Simulation summary

We ran r²SCAN on a (001)-oriented Eu2Os3B5 surface in C2 (Eu-terminated, with B beneath) and found that its workfunction is 2.09 eV.
When a (10-12)-oriented titanium aluminum carbide 312 surface in P6_3/mmc (terminated by a half-occupied layer of Al2C2, with Ti beneath) is calculated with r²SCAN, the workfunction is 4.50 eV.
When a (21-30)-oriented MgTaAs2 surface in P6_3/mmc is calculated with r²SCAN, the workfunction is 4.50 eV.
When the (11-20) surface of ZrPtGe in P63mc (6.4 Å film) is calculated with r²SCAN, the workfunction is 4.37 eV.